Calculated properties

When RuRh3In4 [P4/mmm] is calculated with r2SCAN meta-GGA, the resistivity times mean free path along worst axis is 23.4 ×10⁻¹⁶ Ω m². We ran r2SCAN meta-GGA on Ti(PO₄)F [C2/c] and found that its highest polar longitudinal frequency is 1214 cm-1. We ran r2SCAN meta-GGA on U₅Ge₄ [P6₃/mcm] and found that its mean energy of a set of vacancies is 0.94 eV. When ZrNiRuGa [F-43m] is calculated with r2SCAN meta-GGA, the mean Bader basin volume (Zr) is 12.5 Å³, the mean Bader basin volume (Ni) is 13.9 Å³, the mean Bader basin volume (Ru) is 19.1 Å³ and the mean Bader basin volume (Ga) is 13.7 Å³. When RbAgNiCl₆ [P312] is calculated with HSE06 hybrid DFT, the calculated least direct gap is 1.40 eV. When Y₂MoO₆ [P-42₁m] is calculated with r2SCAN+rVV10, the calculated band gap is 2.84 eV. We ran r2SCAN meta-GGA on Mg₁₂RhZn₆ [R-3] and found that its elastic constant (C15) is 11.4 GPa. When the (10-10) KAsF₆ surface [R-3m] (F (out of 3 F) termination above 2 F (out of 3 F) and KAs, from the bulk band edges) is calculated with HSE06 hybrid DFT, the surface electron affinity is 3.32 eV. When Rb₂TlAcF₈ [P2/m] is calculated with r2SCAN meta-GGA, the electron density of states mass is 1.1 m_e, the effective density of conduction states at 300 K is 2.9e+19 per cm³, the distance to the next conduction band is 3.48 eV, the hole mass is 14 m_e, the hole density of states mass is 13 m_e and the effective density of valence states at 300 K is 1.2e+21 per cm³. We ran r2SCAN+rVV10 on Rb2SrCuCl5 [Cmc21] and found that its distance to the next valence band is 0.00 eV. We ran r2SCAN meta-GGA on the (100) Ba₂AgAu₃Zn₄ surface [P-4m2] (BaAu₂Zn₂ termination above BaAgAuZn₂ and, on the other side, BaAgAuZn₂ termination above BaAu₂Zn₂) and found that its mean surface energy is 0.73 J/m² and its mean tensile surface stress averaged over directions is 0.2 N/m. We ran r2SCAN meta-GGA on HfZrN2 [P63/mmc] and found that its nearest neighbours (Hf–N) is 2.22 Å and its nearest neighbours (Zr–N) is 2.35 Å. When Hf3NbN3 [R3m] is calculated with HSEsol, the density of states within about 0.2 eV of the Fermi level is 0.259 states/eV per atom. We ran r2SCAN+SOC on MnSb₂ [I4/mcm] and found that its net moment is 1.15 μB/atom. We ran HSE06 hybrid DFT on LaAm₃N₄ [Cmmm] and found that its calculated gap of one spin is 1.43 eV. When C13H9AgN4O3 [Cc] is calculated with r2SCAN+rVV10, the energy above hull is 376 meV/atom, the cohesive energy is 5.10 eV/atom and the density is 2.14 g/cm³. When LuSF [R-3m] is calculated with r2SCAN + spin-orbit coupling, the valence spin splitting is 0.00 meV, the valence spin splitting coefficient α is 0.00 eV Å, the conduction spin splitting is 0.00 meV and the conduction spin splitting coefficient α is 0.00 eV Å. When β-La2WO6 [P212121] is calculated with HSE06 hybrid DFT (remark: without LO-TO splitting), the top optical phonon is 899 cm-1. We ran r2SCAN meta-GGA on FeCo3Pt4 [Pmma] and found that its nearest neighbours (Co–Pt) is 2.60 Å and its nearest neighbours (Fe–Pt) is 2.65 Å. We ran r2SCAN meta-GGA on Bi2O2Te [I4/mmm] and found that its distance to the next valence band is 1.14 eV. When a substitutional barium impurity at the rubidium site in Cs₂RbGe₂Br₇ [C2/m] is calculated with DD-RSH-CAM, the transition level above valence band (+1/0) is 2.35 eV and the transition level below conduction band (+1/0) is 0.00 eV. We ran r2SCAN+rVV10 on K₂ZnGeS₄ [I-4] and found that its energy above hull is 23 meV/atom, its cohesive energy is 3.54 eV/atom and its density is 2.92 g/cm³. When Ge₃SbTe₆ [P2₁/m] is calculated with r2SCAN+rVV10, the mean Bader charge (Ge) is 0.40 e, the mean Bader charge (Sb) is 0.48 e and the mean Bader charge (Te) is -0.28 e. When Y₆RhPd₂ [P2₁/c] is calculated with r2SCAN meta-GGA, the energy of formation is -0.59 eV/atom.